Simulation summary

We ran r2SCAN+rVV10 on IrNb9S20 (P-1) and found that its electrons per atom (filled shells, Ir 5d) is 7.4, its band centre from the Fermi level (filled shells, Ir 5d) is -3.81 eV, its electrons per atom (filled shells, Nb 4d) is 4.0, its electrons per atom (filled shells, S 3p) is 4.4 and its band centre from the Fermi level (filled shells, S 3p) is -3.65 eV. When monoclinic C13H15NO3 (#9) is calculated with r2SCAN+rVV10, the electrons per atom (filled shells, N 2p) is 3.3 and the band centre from the valence band top (filled shells, N 2p) is -5.85 eV. We ran r2SCAN+rVV10 on monoclinic Yb(NO3)3 (#14) and found that its electrons per atom (filled shells, O 2p) is 4.4 and its band centre from the valence band top (filled shells, O 2p) is -3.23 eV. When tetragonal CaLaGa2 (#123) is calculated with r²SCAN, the electrons per atom (filled shells, La 5d) is 2.2, the band centre from the Fermi level (filled shells, La 5d) is -1.96 eV, the electrons per atom (filled shells, La 4f) is 0.2, the band centre from the Fermi level (filled shells, La 4f) is -1.03 eV, the electrons per atom (filled shells, Ga 4s) is 1.4 and the band centre from the Fermi level (filled shells, Ga 4s) is -5.89 eV. We ran r²SCAN on tetragonal ZrCo2Ni4 (#139) and found that its electrons per atom (filled shells, Zr 4d) is 3.2, its band centre from the Fermi level (filled shells, Zr 4d) is -2.89 eV, its electrons per atom (filled shells, Co 3d) is 7.7, its band centre from the Fermi level (filled shells, Co 3d) is -3.01 eV, its electrons per atom (filled shells, Ni 3d) is 8.8 and its band centre from the Fermi level (filled shells, Ni 3d) is -2.13 eV. We ran r²SCAN on tetragonal NbNi5Ga4 (#123) and found that its electrons per atom (filled shells, Ga 4p) is 2.4 and its band centre from the Fermi level (filled shells, Ga 4p) is -4.76 eV. When orthorhombic ordered CsK0.5Na0.5Te (#72) is calculated with r2SCAN+rVV10, the electrons per atom (filled shells, Te 5p) is 5.3 and the band centre from the valence band top (filled shells, Te 5p) is -0.47 eV. We ran r²SCAN on orthorhombic Eu2InSbO7 (#74) and found that its electrons per atom (filled shells, In 5p) is 0.7, its band centre from the valence band top (filled shells, In 5p) is -3.34 eV, its electrons per atom (filled shells, Sb 5s) is 0.7, its band centre from the valence band top (filled shells, Sb 5s) is -8.19 eV, its electrons per atom (filled shells, Sb 5p) is 1.1 and its band centre from the valence band top (filled shells, Sb 5p) is -4.91 eV. When Ag(BF4)F (C2/c) is calculated with r²SCAN, the electrons per atom (filled shells, Ag 4d) is 9.3, the band centre from the valence band top (filled shells, Ag 4d) is -1.97 eV, the electrons per atom (filled shells, B 2p) is 0.8, the band centre from the valence band top (filled shells, B 2p) is -5.76 eV, the electrons per atom (filled shells, F 2p) is 5.6 and the band centre from the valence band top (filled shells, F 2p) is -3.39 eV. When tetragonal W2CoRh (#139) is calculated with r²SCAN, the electrons per atom (filled shells, W 5d) is 5.0, the band centre from the Fermi level (filled shells, W 5d) is -3.10 eV, the electrons per atom (filled shells, Co 3d) is 7.8, the band centre from the Fermi level (filled shells, Co 3d) is -2.08 eV, the electrons per atom (filled shells, Rh 4d) is 8.2 and the band centre from the Fermi level (filled shells, Rh 4d) is -3.51 eV. We ran r²SCAN on HgCd5O6 (C2/m) and found that its electrons per atom (filled shells, Hg 5d) is 9.9, its band centre from the Fermi level (filled shells, Hg 5d) is -5.38 eV, its electrons per atom (filled shells, Cd 4d) is 9.9, its band centre from the Fermi level (filled shells, Cd 4d) is -6.94 eV, its electrons per atom (filled shells, O 2p) is 5.3 and its band centre from the Fermi level (filled shells, O 2p) is -2.33 eV. When monoclinic CaLa7Mn8O24 (#6) is calculated with r2SCAN+U, the electrons per atom (filled shells, O 2p) is 4.9 and the band centre from the Fermi level (filled shells, O 2p) is -4.08 eV. When tetragonal YMnPd6 (#123) is calculated with r²SCAN, the electrons per atom (filled shells, Y 4d) is 2.0, the band centre from the Fermi level (filled shells, Y 4d) is -2.84 eV, the electrons per atom (filled shells, Mn 3d) is 5.4, the band centre from the Fermi level (filled shells, Mn 3d) is -3.00 eV, the electrons per atom (filled shells, Pd 4d) is 9.4 and the band centre from the Fermi level (filled shells, Pd 4d) is -2.59 eV. When Yb-124 (Ba2YbCu4O8) is calculated with r²SCAN, the electrons per atom (filled shells, Cu 3d) is 9.2, the band centre from the Fermi level (filled shells, Cu 3d) is -2.85 eV, the electrons per atom (filled shells, O 2p) is 5.1 and the band centre from the Fermi level (filled shells, O 2p) is -3.20 eV. We ran r²SCAN on tetragonal ordered Mg3In0.5Ga0.5 (#123) and found that its electrons per atom (filled shells, In 5s) is 1.7, its band centre from the Fermi level (filled shells, In 5s) is -5.61 eV, its electrons per atom (filled shells, In 5p) is 3.5, its band centre from the Fermi level (filled shells, In 5p) is -2.50 eV, its electrons per atom (filled shells, Ga 4s) is 1.7 and its band centre from the Fermi level (filled shells, Ga 4s) is -6.09 eV. When tetragonal Zr5Ru4Al (#123) is calculated with r²SCAN, the electrons per atom (filled shells, Zr 4d) is 3.0, the band centre from the Fermi level (filled shells, Zr 4d) is -2.92 eV, the electrons per atom (filled shells, Ru 4d) is 7.4, the band centre from the Fermi level (filled shells, Ru 4d) is -2.98 eV, the electrons per atom (filled shells, Al 3p) is 2.3 and the band centre from the Fermi level (filled shells, Al 3p) is -3.00 eV. When NaMn2InBr6 (C2/c) is calculated with r2SCAN+U+rVV10, the electrons per atom (filled shells, Mn 3d) is 5.2, the band centre from the valence band top (filled shells, Mn 3d) is -4.01 eV, the electrons per atom (filled shells, In 5s) is 1.9, the band centre from the valence band top (filled shells, In 5s) is -2.13 eV, the electrons per atom (filled shells, In 5p) is 0.9 and the electrons per atom (filled shells, Br 4p) is 5.6. When tetragonal Ti2AgGa (#123) is calculated with r²SCAN, the electrons per atom (filled shells, Ga 4p) is 2.5 and the band centre from the Fermi level (filled shells, Ga 4p) is -3.34 eV. We ran r²SCAN on Ca3Al2N4 (Pnna) and found that its electrons per atom (filled shells, Al 3p) is 0.9, its band centre from the valence band top (filled shells, Al 3p) is -2.72 eV, its electrons per atom (filled shells, N 2p) is 4.7 and its band centre from the valence band top (filled shells, N 2p) is -1.69 eV. When hexagonal MgSe (#176) is calculated with r2SCAN+rVV10, the electrons per atom (filled shells, Se 4p) is 5.4 and the band centre from the valence band top (filled shells, Se 4p) is -1.20 eV. When tetragonal V2CoIr2CuAl2 (#115) is calculated with r²SCAN, the electrons per atom (filled shells, Cu 3d) is 9.7, the band centre from the Fermi level (filled shells, Cu 3d) is -3.51 eV, the electrons per atom (filled shells, Al 3p) is 2.6 and the band centre from the Fermi level (filled shells, Al 3p) is -4.22 eV. We ran r²SCAN on orthorhombic CuAu (#51) and found that its electrons per atom (filled shells, Cu 3d) is 9.8, its band centre from the Fermi level (filled shells, Cu 3d) is -2.53 eV, its electrons per atom (filled shells, Au 5d) is 9.8 and its band centre from the Fermi level (filled shells, Au 5d) is -4.86 eV. We ran r2SCAN+rVV10 on tetragonal Mg10AuBi4 (#87) and found that its electrons per atom (filled shells, Au 5d) is 9.8, its band centre from the Fermi level (filled shells, Au 5d) is -6.02 eV, its electrons per atom (filled shells, Bi 6s) is 1.9, its band centre from the Fermi level (filled shells, Bi 6s) is -12.22 eV, its electrons per atom (filled shells, Bi 6p) is 4.9 and its band centre from the Fermi level (filled shells, Bi 6p) is -3.80 eV. When LiTlMnBr4 (I-4) is calculated with r2SCAN+U+rVV10, the electrons per atom (filled shells, Tl 6s) is 2.0, the band centre from the valence band top (filled shells, Tl 6s) is -3.47 eV, the electrons per atom (filled shells, Tl 6p) is 0.8, the electrons per atom (filled shells, Mn 3d) is 5.2, the band centre from the valence band top (filled shells, Mn 3d) is -3.51 eV and the electrons per atom (filled shells, Br 4p) is 5.6.